Calculated properties

According to r2SCAN, In2AgAsSe2 [I-4m2] has a volume of the unit cell of 339.0 Å³ and a number of formula units Z of 2.

According to r2SCAN, GST-225 [Cm] has a cell volume (Z = 2) of 572.8 Å³.

According to PBE, Ti2LaBaO6 [P4/mmm] has a unit-cell volume of 254.2 Å³ and a number of atoms in the cell of 20.

According to BEEF-vdW, W3Sc4S [Cmmm] has a volume of the conventional unit cell of 308.9 Å³ and a number of formula units Z of 2.

According to rev-vdW-DF2, In4As3N [Pm-3m] has a volume of the unit cell of 169.4 Å³, a number of atoms in the cell of 8 and a volume per atom of 21.17 Å³.

According to HSE06, CsCuO2 [Cmcm] has a unit cell volume of 354.2 Å³, a number of atoms in the cell of 16 and a volume per atom of 22.14 Å³.

At the r2SCAN level, Sm3Cu2CmO8 [P4mm] shows a cell volume (14 atoms) of 184.0 Å³.

At the r2SCAN level, indium(III) nitride [P42/mnm] shows a unit cell volume of 130.8 Å³ and a number of formula units Z of 4.